Simulation summary

Bi<sub>2</sub>Ru<sub>2</sub>O<sub>7</sub> (111)/hexagonal Si<sub>3</sub>N<sub>4</sub> (0001) interface by r2SCAN+rVV10 => shortest distance across 1.65 Å, interface dipole -0.68 eV
hexagonal Co (0001)/hexagonal CuI (0001)B interface, lattice match 3 by r2SCAN+rVV10 => shortest distance across 2.48 Å, interface dipole 0.414 eV
P63/mmc Be(0001) on P-3m1 Ge2Sb2Te5(0001) by r2SCAN+rVV10 => shortest distance across 2.64 Å, interface dipole 0.92 eV
trigonal SiO<sub>2</sub> (01-11)/Sc<sub>2</sub>O<sub>3</sub> (100) interface by r2SCAN+rVV10 => shortest distance across 1.59 Å
WN (0001)/Cu<sub>3</sub>PSe<sub>4</sub> (010) interface by r2SCAN+rVV10 => shortest distance across 2.47 Å, interface dipole 0.676 eV
Rh (110)/CuBS<sub>2</sub> (110) interface by r2SCAN+rVV10 => shortest distance across 2.04 Å, interface dipole -0.361 eV
P-62m TaN(10-10) on P41212 TeO2(110) by r2SCAN+rVV10 => shortest distance across 1.89 Å, interface dipole 0.72 eV
P63/mmc Ru(10-10) on I-4 BPO4(100) by r2SCAN+rVV10 => shortest distance across 2.24 Å, interface dipole 0.87 eV
Pd (111)/AgInSe<sub>2</sub> (101) interface by r2SCAN+rVV10 => shortest distance across 2.36 Å, interface dipole 0.21 eV
I-42d SiO2(100) on I4/mmm Ba4As2O(001) by r2SCAN+rVV10 => shortest distance across 2.32 Å
I4/mmm TiAl3(101) on P63mc InN(0001)A by r2SCAN+rVV10 => shortest distance across 1.79 Å, interface dipole -0.287 eV
Cd (0001)/cubic C (111) interface by r2SCAN+rVV10 => shortest distance across 2.36 Å
HfN (100)/CuBS<sub>2</sub> (101) interface by r2SCAN+rVV10 => shortest distance across 2.00 Å, interface dipole -1.94 eV
CaZn<sub>2</sub>P<sub>2</sub> (0001)/SiO<sub>2</sub> (001) (P4<sub>1</sub>2<sub>1</sub>2) interface by r2SCAN+rVV10 => shortest distance across 1.85 Å
Hf (0001)/Bi<sub>12</sub>SiO<sub>20</sub> (110) interface by r2SCAN+rVV10 => shortest distance across 1.92 Å, interface dipole 0.22 eV
trigonal SiO<sub>2</sub> (10-10)/BeO (0001)B interface, lattice match 3 by r2SCAN+rVV10 => shortest distance across 1.54 Å